## Cu1 Mn1 O4 V1 [Cmcm], element: Cu
harmonic phonons (r²SCAN+U, with PBEsol+U's Born charges) results
ω_upper/ω_lower of the lowest-lying phonon gap (r2SCAN+U, 1 if none): 1.46
zero-point energy (r2SCAN+U): 62.5 meV atom⁻¹
lattice vibrational entropy at 298 K from r²SCAN+U harmonic phonons: 162.4 J/(mol K)
vibrational heat capacity Cv at 298 K from r2SCAN+U harmonic phonons: 136.5 J/(mol K)
average vibrational frequency of Cu atoms (r2SCAN+U): 104 cm^-1
Cu mean force constant ⟨F⟩ from r2SCAN+U: 69 N/m

## vanadyl arsenate (VO(AsO4)) [C2]
r²SCAN+U, harmonic results
ω_upper/ω_lower of the lowest-lying phonon gap (r2SCAN+U, 1 if none): 1.26
zero-point energy (r2SCAN+U): 80.4 meV atom⁻¹
lattice vibrational entropy at 298 K from r²SCAN+U harmonic phonons: 125.3 J/(mol K)